Calculated properties

formula	space group	system	functional	result
ZrPtNi4	F-43m	at 2.5 gigapascals	r2SCAN+rVV10	near-Fermi-level density of states (DOS, window half-width ≈ 0.2 eV) 0.932 states/eV per atom
K2Zn2Be3F12	P2_13	-	r2SCAN meta-GGA	valence-band separation E_v1 − E_v2 0.00 eV